Computed values

When Hf4O (Pm-3m) is calculated with PBEsol, the unit cell volume (5 atoms) is 88.27 Å³.
We ran PET-MAD-S 1.6 (machine-learned potential) on ordered CdSe₀.₅Te₀.₅ (R3m, #160) and found that its cell volume V (hexagonal axes) is 384.3 Å³ and its number of atoms in the cell is 12.